First-principles data

Compound; Symmetry; Functional; Cell volume [Å³]; Number of formula units Z
Cu2In2Te3S; C2; HSE06+D3; 426.4; 2